With r2SCAN meta-GGA, we obtain for rhombohedral PtCa3LiO6 [R-3c, rhombohedral] a mean atoms-in-molecules (AIM) basin volume for Li of 3.3 Å3, a mean atoms-in-molecules (AIM) basin volume for Ca of 11.5 Å3, a mean atoms-in-molecules (AIM) basin volume for Pt of 11.1 Å3 and a mean atoms-in-molecules (AIM) basin volume for O of 13.8 Å3.
Calculations on rhombohedral AuNaI2 [R-3m, rhombohedral] with r2SCAN+rVV10 yield an electron effective mass mn* (density of states) of 0.49 m_e, an effective density of states in the conduction band at 300 K of 8.6e+18 cm⁻³, an energy separation to the next conduction band of 2.67 eV, an effective mass of a hole (m*h) of 1.5 m_e, a m*_DOS,h of 3.5 m_e and a VB effective density of states at 300 K of 1.6e+20 cm⁻³.
Calculations on tetragonal GaScY2C [P4/mmm, tetragonal] with HSE06 hybrid DFT yield a mean density of states in a window of roughly ±0.4 eV centred on EF of 0.170 states/eV per atom.
Calculations on La4Cu5Sb8 [P4mm] with r2SCAN meta-GGA yield a shortest Cu–Sb distance of 2.50 angstrom, a Sb–Sb nearest-neighbor distance of 3.13 angstrom and a shortest La–Sb distance of 3.28 angstrom.
Calculations on alpha-AgSbS2 [C2/c] (-2.4% biaxial strain in the (100) plane) with HSE06@PBE yield a computed bandgap of 2.09 eV. Experimentally, unstrained AgSbS2 (miargyrite, C2/c) has a band gap of 1.7 eV.
Calculations on K2PbBeBr6 [R3] with r2SCAN+SOC yield a spin-splitting energy ΔE (VB) of 30 meV, a valence-band spin-splitting constant of 0.13 eV Å, a conduction-band spin splitting Δc of 24 meV and a linear spin-splitting coefficient of the conduction band of 0.19 eV Å.
With r2SCAN meta-GGA, we obtain for Hf5Sb4 [P63/mcm] a bulk modulus K of 118 GPa.
With r2SCAN meta-GGA, we obtain for trigonal Ga2Co3Mn [P-3m1, trigonal] an electric field gradient Vzz at Mn of -0.28 ×10²¹ V/m², an EFG asymmetry parameter η at the Mn site of 0.00, an absolute value of the nuclear quadrupole coupling constant of manganese of 2.27 MHz and a highest nuclear quadrupole resonance frequency of manganese of 0.681 MHz.
Calculations on rhombohedral AlNi3Mg2 [R-3m, rhombohedral] with r2SCAN meta-GGA yield a temperature coefficient of resistance (TCR) at 300 K of 0.38 % per K, a ρ(77 K) of 1.1 μΩ cm, a 300 K resistivity of a 8 nm line along the most conductive of the three axes of 18 μΩ cm, an electronic mean free path λ at T = 300 K weighted by contribution to the current of 18 nm, a Drude momentum relaxation time at 300 K of 34 fs and an electronic thermal conductivity κe at 300 K estimated using the Wiedemann-Franz law of 80 W m⁻¹ K⁻¹.
With r2SCAN+rVV10 with HSE06 band edges, we obtain for monolayer ZrS2 on Os(0001) (remark: this method failed a lab check: a barrier's change between two contacts, against spectra) a Schottky barrier height for electrons of 0.573 eV and a Schottky barrier height for holes of 1.413 eV.
Calculations on monoclinic Bi2GeS5 [C2/m, monoclinic] with r2SCAN+rVV10 yield a ΔHf of -0.32 eV per atom.
With r2SCAN meta-GGA, we obtain for monoclinic ErDySm2N4 [P2/m, monoclinic] (remark: 4f levels left out) a ΔE_hull of 16 meV/atom and a crystallographic density Dx of 9.37 g/cc.